GeNbWO5N [Cc]
functional: r2SCANh
volume of the unit cell (36 atoms): 452.5 Å³

Zr2Co3Sn2 [Pn-3m]
functional: r2SCAN meta-GGA
unit cell volume (14 atoms): 239.3 Å³